Calculated properties

Formula; Symmetry; Functional; Cell volume [Å³]; Number of atoms in the cell; Volume per atom [Å³]
Sn2Ru2Sr; I4/mmm; PBEsol; 223.8; 10; 22.38